Computed values

HP3-SiS$_2$ by PET-OMat-S (machine-learned potential) => cell volume V (Z = 4) 279.2 Å³, volume per atom 23.26 Å³
CuIn$_3$Sb$_2$Te$_2$ (P$\bar{4}$m2) by HSE06+D3 => cell volume V (8 atoms) 249.4 Å³, volume per atom 31.17 Å³
EuCuTeF (P4/nmm) by r2SCAN+rVV10 => cell volume V (8 atoms) 158.2 Å³
TiPt$_2$Al (P4/mmm) by PET-MAD-S 1.6 (machine-learned potential) => cell volume V (4 atoms) 59.26 Å³
Pd$_4$Zn$_3$ (R$\bar{3}$) by r²SCAN => cell volume V (hexagonal axes) 593.5 Å³, number of formula units Z 6, volume per atom 14.13 Å³
tetragonal BaMoO$_4$ by r2SCAN+SOC => cell volume V 402.3 Å³, number of atoms in the cell 24
In$_4$Ga$_3$AlN$_8$ (P3m1) by GFN1-xTB (tight binding) => cell volume V 239.3 Å³, number of formula units Z 1
Cs3Rb2CuBiSb (R3m) by PET-OMat-S (machine-learned potential) => cell volume V (hexagonal axes) 1076 Å³, number of formula units Z 3
Sc$_4$CuAg$_3$ (Im$\bar{3}$m) by LDA => cell volume V 287.5 Å³, number of formula units Z 2
SbP$_5$ (P2$_1$/m) by r²SCAN => cell volume V 258.8 Å³, number of formula units Z 2, volume per atom 21.57 Å³
LaAgO (P4/nmm) by optB88-vdW => cell volume V (6 atoms) 127.3 Å³
ZrIrSn (P$\bar{6}$2c) by RPBE => cell volume V (Z = 6) 356.6 Å³